DFT (r2SCAN) run on BaPdGa (C2/m) finished: formation energy per atom = -0.68 eV per atom
r²SCAN+rVV10 run on C8H22I4N2Pb (P21/c) finished: formation energy per atom = -0.30 eV per atom